Simulation summary

Formula  Symmetry  Functional  Allen-Dynes logarithmic average frequency ω_ln calculated with the r2SCAN functional [meV]  Clean-limit London penetration depth (r2SCAN) [nm]  Clean-limit coherence length (r2SCAN) [nm]  λ⟨ω²⟩ (r2SCAN) [meV²]
Bi1 Sc3 Te2  Immm, orthorhombic  r2SCAN meta-GGA  13.2  57  834  111